* La3Rh2PtIn3 (space group P-62m): r2SCAN wavelength of the dip in R(λ) 690 nm, reflectance at the dip minimum 49 %
* Li2MnF6 (space group P-3m1): r²SCAN+U per-atom electron population of the occupied Mn(3d) states 4.6, occupied Mn 3d band center relative to the valence band maximum -3.52 eV, per-atom electron population of the occupied F(2p) states 5.6, occupied F 2p band center relative to the valence band maximum -2.05 eV
* La3YAg4 (space group P4/mmm): r2SCAN hyperbolic window width 0.00 eV, ⟨ε_2^inter⟩ (800–2500 nm) 26
* Rb2NiPt2O6 (space group C2/m): r²SCAN+U theoretical E_g (direct) 2.30 eV, theoretical fundamental gap including spin–orbit effects 2.26 eV
* SrPdAs (space group P-6m2): r2SCAN L* (CIELAB colour) 71, a* coordinate in CIELAB color space -2, color parameter b* 3, chroma in the CIE L*a*b* colour space 4
* SrReH9 (space group P6_3/mmc): r2SCAN ⟨V_Bader⟩(Sr) 18.5 Å³, ⟨V_Bader⟩(Re) 13.3 Å³, ⟨V_Bader⟩(H) 7.6 Å³
* Ni2Pd3 (space group P4/m): r2SCAN volume per atom 13 Å^3/atom
* C11H9F2N3O2 (space group P2_1): r²SCAN+rVV10 shifted to the HSE06 gap n_∞ 1.70, ion-clamped dielectric constant 2.91, refractive index n (λ = 589 nm) 1.74, Δn (long-wavelength limit) 0.019, birefringence Δn at 589 nm 0.019, constringence 30
* Ho6Zn23 (space group Fm-3m): r2SCAN mean on-site interatomic force constant (IFC) for Ho 105 N/m, mean on-site interatomic force constant (IFC) for Zn 83 N/m
* Zn2NF (space group I-42d): r2SCAN largest linear electro-optic coefficient 4.96 pm/V, largest EO figure of merit n³r 48.6 pm/V, maximum electro-optic figure of merit n³r/ε (ε along the field) 3.34 pm/V
* RbLaO2(10-14)/trigonal La2O3(01-11) interface: r²SCAN+rVV10 work of separation per unit area 0.834 J/m², smallest cross-interface atomic separation 2.39 angstrom, interface dipole barrier -1.62 eV
* CuP2Se (space group Pbca), Se-site vacancy, at the defect's most favorable μ limit: r²SCAN+rVV10 with HSE06 band edges formation energy (charge 0, Fermi level at VBM) 1.47 eV
* Ti2Mn3Si (space group P63/mmc): r2SCAN interband contribution to ε_2 at 3 eV 19, interband contribution to ε_2 at 5 eV 8.8
* C6H5NO7PbS (space group P-1): r²SCAN+rVV10 shifted to the HSE06 gap theoretical onset–gap separation (E_onset − E_gap) 0.11 eV, direct absorption onset at α = 10 μm⁻¹ 3.01 eV, α_direct at λ = 589 nm 0.00 per μm, theoretical maximum power conversion efficiency of a 0.5 μm thick solar cell from direct absorption 4.5 %
* zinc-blende GaP, diffusion of interstitial Ta, 2+ charge state, unpaired electrons: 3: HSE06 (remark: If the spin changes on the way, to 1 unpaired electrons, the barrier in r2SCAN could be as low as 1.89 eV; If the spin changes on the way, to 1 unpaired electrons, the barrier in HSE06 could be as low as 2.06 eV) three-dimensional diffusion barrier 2.25 eV
* AuInCr4S8 (space group F-43m): r2SCAN G 36.8 GPa, E-modulus 97.7 GPa, Poisson coefficient 0.33, density ρ 4.84 g cm⁻³, B 93.3 GPa, Ranganathan–Ostoja-Starzewski anisotropy index 0.30
* Hf2FeAl3 (space group P4_332): r2SCAN density ρ 8.38 g cm⁻³, E_coh per atom 5.21 eV atom⁻¹, N(E_F) 0.565 per eV per atom
* TaMoIrRh (space group Pmmm): LDA heat of formation -0.4 eV atom⁻¹
* Sr3LaBi3 (space group P2_13), temperature: 600, carriers: electrons, doping: 19: AMSET, without screening, in r²SCAN with spin-orbit coupling AMSET-calculated electron mobility μ_e at 600 K 3 cm2/V·s, AMSET thermopower at n = 10¹⁹ cm⁻³ and T = 600 K -541 μV/K, maximum n-type power factor at 600 K (AMSET) 8.7 μW/(cm K²)
* HfGe2N4 (space group Pnma): r2SCAN density ρ 6.89 g cm⁻³, E_compound − E_competing phases 17 meV atom⁻¹, E_coh per atom 5.47 eV atom⁻¹
* K2Rb2SeTe (space group R3m): PBEsol heat of formation -1.0 eV atom⁻¹
* TiSn3O8 (space group Immm), (010) facet, outermost layer 2 O, subsurface TiSn3O4: r2SCAN energy of filled surface states above the top of the valence band 0.48 eV, unoccupied surface-state position below the conduction band edge 0.70 eV, azimuthally averaged tensile surface stress 0.7 N/m
* BaSeS2 (space group P-42_1m), conduction electrons: r²SCAN + spin-orbit coupling thermoelectric power at 300 K and a carrier density of 1e+18 cm⁻³ -462 μV/K, thermoelectric power at 300 K and a carrier density of 1e+19 cm⁻³ -268 μV/K, thermoelectric power at 300 K and a carrier density of 1e+20 cm⁻³ -108 μV/K, thermoelectric power at 300 K and a carrier density of 1e+21 cm⁻³ -60 μV/K
* Ca2Y2Rh3 (space group R-3m): r2SCAN G 24.9 GPa, E-modulus 65.8 GPa, Poisson coefficient 0.32, density ρ 5.87 g cm⁻³, B 59.4 GPa, Ranganathan–Ostoja-Starzewski anisotropy index 2.0